{"formula": "CsZn2InTe4", "sg": "Ama2", "xc": "DFT (r2SCAN)", "unit cell volume (Z = 4) [Å³]": 1183}
{"formula": "Sn2Ge3Si3", "sg": "#8", "xc": "DFT (r2SCAN)", "unit cell volume [Å³]": 391.7, "number of formula units Z": 2}
{"formula": "ordered Ge0.25Si0.75O2", "sg": "#65", "xc": "DFT (PBE)", "unit cell volume (24 atoms) [Å³]": 202.8}
{"formula": "InGaP2", "sg": "#156", "xc": "PET-OMat-S+D3(BJ) (machine-learned potential)", "unit cell volume [Å³]": 91.41, "number of formula units Z": 1}
{"formula": "AgCu4", "sg": "C2/m", "xc": "r²SCAN+D3(BJ)-ATM", "unit cell volume [Å³]": 125.2, "number of formula units Z": 2}
{"formula": "Au2InSi3", "sg": "#115", "xc": "DFT (r2SCAN)", "unit cell volume (Z = 1) [Å³]": 117.3, "volume per atom [Å³]": 19.55}
{"formula": "hcp La", "sg": "P63/mmc", "xc": "DFT (r2SCAN)", "unit cell volume (2 atoms) [Å³]": 78.16}
{"formula": "BaRh3P3", "sg": "#69", "xc": "DFT (PBEsol)", "unit cell volume (Z = 8) [Å³]": 1147}
{"formula": "Cd2HgZnTe2SeS", "sg": "#25", "xc": "Stillinger-Weber (force field)", "unit cell volume [Å³]": 228.0, "number of formula units Z": 1}
{"formula": "EuGd(PO4)2", "sg": "#119", "xc": "DFT (r2SCAN)", "unit cell volume (Z = 2) [Å³]": 300.7}
{"formula": "Zr2MnRh", "sg": "Cmmm", "xc": "BEEF-vdW", "unit cell volume [Å³]": 273.7, "number of atoms in the cell": 16, "volume per atom [Å³]": 17.11}
{"formula": "CaAu2Zn4", "sg": "P42/mnm", "xc": "DFT (r2SCAN)", "unit cell volume (14 atoms) [Å³]": 249.3, "volume per atom [Å³]": 17.81}
{"formula": "TiNbSiGe", "sg": "#25", "xc": "DFT (PBE)", "unit cell volume [Å³]": 129.0, "number of atoms in the cell": 8}
{"formula": "Ti3Ru2Cu", "sg": "#123", "xc": "DFT (r2SCAN)", "unit cell volume [Å³]": 86.53, "number of formula units Z": 1}
{"formula": "BaPbMgN6Ge6O6", "sg": "R3", "xc": "DFT (r2SCAN)", "unit cell volume (hexagonal axes) [Å³]": 944.7, "number of atoms in the cell": 63}
{"formula": "LiAgFeNbO5", "sg": "#29", "xc": "DFT (r2SCAN)", "unit cell volume [Å³]": 439.2, "number of atoms in the cell": 36}
{"formula": "SiAs", "sg": "#194", "xc": "r²SCAN+rVV10", "unit cell volume [Å³]": 183.5, "number of atoms in the cell": 8, "volume per atom [Å³]": 22.94}
{"formula": "Sc10C5Sb4HF", "sg": "#156", "xc": "DFT (r2SCAN)", "unit cell volume (21 atoms) [Å³]": 352.0, "volume per atom [Å³]": 16.76}
{"formula": "GaAlN2", "sg": "Pmc21", "xc": "DFT (PBEsol)", "unit cell volume (8 atoms) [Å³]": 87.29}
{"formula": "KHCl2", "sg": "R-3m", "xc": "hybrid DFT (HSE06)", "unit cell volume (hexagonal axes) [Å³]": 378.1, "number of atoms in the cell": 12}
{"formula": "BaSrGa4O8", "sg": "#162", "xc": "rMS-RPBEl", "unit cell volume [Å³]": 211.8, "number of atoms in the cell": 14, "volume per atom [Å³]": 15.13}
{"formula": "Na6PdSc2O7", "sg": "P-1", "xc": "r²SCAN+rVV10", "unit cell volume [Å³]": 204.2, "number of atoms in the cell": 16}
{"formula": "Rb2MgHgF6", "sg": "#225", "xc": "TPSSh", "unit cell volume [Å³]": 643.7, "number of formula units Z": 4, "volume per atom [Å³]": 16.09}
{"formula": "Zr2AlN", "sg": "R3m", "xc": "vdW-DF2", "unit cell volume (hexagonal axes) [Å³]": 210.0, "number of formula units Z": 3}